Calculated properties

According to r²SCAN, CsAgInF$_{6}$ (space group Imma, orthorhombic) has a largest spin magnetic moment in an atom-centered sphere of 0.49 μB, an average spin splitting in the highest 1 eV of occupied states of 0.019 eV, an avg. spin splitting (CBM to CBM + 1 eV) of 0.005 eV and an energy of the lowest competing magnetic order relative to the lowest altermagnetic order of 0.0 meV per magnetic atom.

At the r²SCAN level, K2Zn3RuF12 (space group R-3m) shows a local magnetic moment on Ru of 1.19 μB.

According to r2SCAN+U+rVV10, potassium hexachlorotungstate(V) (space group C2/c, monoclinic) has a m$_{h}$* along b of 11 m_0, a m$_{h}$* along a of 12 m_0 and an out-of-plane hole effective mass (⊥ ab) of 45 m_0.

At the PBEsol level, Ni6InSn5 (space group R32) shows a transverse sound velocity v$_{t}$ of the polycrystalline aggregate of 2.355 km/s and a Debye temperature from elastic wave velocities of 306.9 K.

At the r²SCAN level, CaYAg2Ga4 (space group Amm2) shows a ρλ along the worst axis of 32.3 ×10⁻¹⁶ Ω m².

According to r2SCAN+U and PBEsol+U, plutonium(III) oxysulfide (space group P$\bar{3}$m1, trigonal) has a max. polar LO freq. of 512 1/cm.

According to r²SCAN, V$_{2}$CoPt (space group P4/mmm, tetragonal) has a V 3d orbital occupancy per atom of 3.9, a band center ε_3d − E$_{F}$ of occupied V states of -1.85 eV, a Co 3d orbital occupancy per atom of 7.8, a band center ε_3d − E$_{F}$ of occupied Co states of -2.01 eV, a Pt 5d orbital occupancy per atom of 8.8 and a band center ε_5d − E$_{F}$ of occupied Pt states of -4.60 eV.

At the r²SCAN level, CaFe$_{4}$As$_{3}$ (space group Pnma, orthorhombic) shows a bulk elastic modulus of 74 GPa.